The (101) surface of HoRhSb [Pnma] was studied in RPBE, where its RPBE E_ads(N2, molecular) equals -0.28 eV.